Calculated properties

- Ta<sub>2</sub>B(001)/BeTe(110), fit 2: r2SCAN+rVV10 shortest distance across 2.49 Å, interface dipole 0.698 eV
- orthorhombic Ga1 Se6 Y3 in No. 36: r2SCAN + spin-orbit coupling valence spin splitting 0.00 meV, conduction spin splitting 0.00 meV
- monoclinic Ag1 As3 O6 in No. 10: DFT (PBEsol) density 5.395 g/cm³, mean distance to the nearest neighbour 1.971 Å, lattice constant a 3.995 Å, lattice constant b 5.154 Å, lattice constant c 6.503 Å, β of the conventional cell 99.83 °
- BiInO3/LaSc0.5Lu0.5O3 on BiInO3(001): a dielectric-dependent hybrid + spin-orbit coupling hole barrier from the first layer into the second 0.613 eV, theoretical first layer's gap 3.432 eV, theoretical second layer's gap 6.326 eV
- trigonal C1 Hf4 N1 Zn2 in No. 164: r2SCAN meta-GGA electrons per atom (filled shells, Hf 5d) 3.0, band centre from the Fermi level (filled shells, Hf 5d) -2.61 eV, electrons per atom (filled shells, Zn 3d) 9.9, band centre from the Fermi level (filled shells, Zn 3d) -6.92 eV, electrons per atom (filled shells, C 2p) 3.4, band centre from the Fermi level (filled shells, C 2p) -3.48 eV
- monoclinic F2 Fe1 O4 P1 Sr1 in No. 14: r2SCAN+U mean on site force constant (Sr) 83 N/m, mean on site force constant (Fe) 300 N/m, mean on site force constant (P) 997 N/m, mean on site force constant (O) 334 N/m, mean on site force constant (F) 117 N/m
- monoclinic Dy1 K2 Sb1 Te4 in No. 10: r2SCAN+rVV10 (remark: 4f levels left out) energy above hull 3 meV/atom, density 5.18 g/cm³, formation energy with spin-orbit coupling -1.117 eV/atom
- Ag3TaTe2Se2 in Cmm2: r2SCAN+rVV10 gap slope with pressure -41.2 meV/GPa, theoretical gap slope with log volume 0.98 eV, theoretical least direct gap slope with log volume 0.59 eV, hydrostatic bulk modulus 23.7 GPa
- orthorhombic Ag1 In1 Te3 U1 in No. 63: r2SCAN+rVV10 volume 30.9 Å³/atom
- monoclinic Bi1 Sb1 Te3 in No. 10, H interstitial defect: r2SCAN+rVV10 with HSE06 band edges transition level above valence band (+1/-1) 0.50 eV, transition level below conduction band (+1/-1) 0.13 eV
- triclinic Ag2 Cl8 Cs1 Ti1 in No. 2: r2SCAN+rVV10 theoretical band gap 0.12 eV
- monoclinic Al1 Na3 S3 in No. 14, (10-2) facet, Na-terminated, with Na and 2 S beneath, from the bulk band edges: HSE06 hybrid DFT surface electron affinity 0.76 eV
- orthorhombic Au1 Sn2 in No. 64, spin-paired calculation: r2SCAN meta-GGA density 9.78 g/cm³, cohesive energy 3.32 eV/atom, states at Fermi level 0.409 per eV per atom; vs observed: Au1 Sn2 (ε, orthorhombic, Pbca): density 10.07 g/cm³
- monoclinic In2 O7 V2 in No. 12, (010) facet: r2SCAN meta-GGA surface ionization energy 5.13 eV
- monoclinic Al1 Fe1 La2 in No. 8: r2SCAN meta-GGA electrons per atom (filled shells, Al 3p) 2.1, band centre from the Fermi level (filled shells, Al 3p) -2.02 eV
- orthorhombic ordered Sr<sub>0.5</sub>Ca<sub>0.5</sub>AuAs in No. 44: r2SCAN+D3(BJ)-ATM theoretical band gap 0.00 eV
- monoclinic Ca1 Ge2 Mg1 O6 in No. 15, (010) facet, MgO<sub>2</sub>-terminated, with CaO<sub>2</sub> beneath, from the bulk band edges: HSE06 hybrid DFT surface ionization energy 7.50 eV
- MnRuPtZn in F-43m: r2SCAN meta-GGA elastic constant (C11) 267 GPa, elastic constant (C12) 164 GPa, elastic constant (C44) 133 GPa
- MgCdSe2 in R3m: r2SCAN + spin-orbit coupling valence split off energy 0.34 eV, valence spin splitting 0.00 meV, conduction spin splitting 0.00 meV, conduction spin splitting coefficient α 0.06 eV Å
- P63/m Nb3Te4(10-10) on Fd-3m Si(100): r2SCAN+rVV10 (remark: this method failed a lab check: work of separation) work of separation 1.19 J/m²
- orthorhombic As1 Au1 Te1 in No. 29: r2SCAN+rVV10 energy above hull 33 meV/atom, cohesive energy 3.15 eV/atom, density 8.52 g/cm³, formation energy with spin-orbit coupling -0.025 eV/atom
- rhombohedral In2 S5 Zn2 in No. 160: r2SCAN+rVV10 and r2SCAN electron Frohlich coupling 0.482, electron polaron binding 16 meV, electron polaron mass 0.18 m_e
- monoclinic Am1 Cs1 O8 W2 in No. 15: r2SCAN shifted to the HSE06 gap refractive index at long wavelengths 2.02, electronic permittivity 4.08, refractive index at 589 nm 2.06, birefringence at long wavelengths 0.052, birefringence at 589 nm 0.056, Abbe number 35
- Hf5Ni21Pt5Te10 in I4: r2SCAN meta-GGA volume 17.5 Å³/atom
- Cu3AsSe2S2 in Fmm2: r2SCAN + spin-orbit coupling (remark: The undoped crystal's own electrons and holes change the coefficient by 10 μV/K or more up to 10²¹ per cm³ at 300 K, up to 10²¹ at 600 K and up to 10²¹ at 900 K, and the second set's often at heavier doping and lower temperature too. Those values hang on the overlap, and on giving electrons and holes the same relaxation time. r2SCAN can close a real gap) undoped conductivity over relaxation time (a, 300 K) 38 ×10¹⁸ per Ω m s, undoped conductivity over relaxation time (a, 600 K) 43 ×10¹⁸ per Ω m s, undoped conductivity over relaxation time (a, 900 K) 51 ×10¹⁸ per Ω m s, undoped conductivity over relaxation time (b, 300 K) 31 ×10¹⁸ per Ω m s, undoped conductivity over relaxation time (b, 600 K) 36 ×10¹⁸ per Ω m s, undoped conductivity over relaxation time (b, 900 K) 44 ×10¹⁸ per Ω m s
- TiAl(101) on HfO<sub>2</sub>(101) (tetragonal zirconia type): r2SCAN+rVV10 with HSE06 band edges electron barrier 1.83 eV
- P-6m2 WC(11-20) on Cmc21 K2Se3(110): r2SCAN+rVV10 shortest distance across 2.46 Å, interface dipole 0.45 eV
- orthorhombic C4 N1 Ti5 in No. 71, neutral Ti vacancy, under Ti-rich conditions, 4i site with fractional coordinates 0, 0, 0.4: r2SCAN meta-GGA formation energy 7.05 eV
- triclinic C<sub>12</sub>H<sub>12</sub>BF<sub>2</sub>N<sub>3</sub>O in No. 2: r2SCAN+rVV10 distance to the next valence band 0.21 eV
- trigonal Gd1 Rb2 S4 Sc1 in No. 164: r2SCAN+rVV10 net magnetic moment 0.00 μB/atom
- Eu2B5O9(OH)·H2O in P1: r2SCAN meta-GGA theoretical band gap 0.85 eV
- orthorhombic Ga1 Ge1 Mn1 O5 in No. 58: r2SCAN+U formation energy -2.04 eV/atom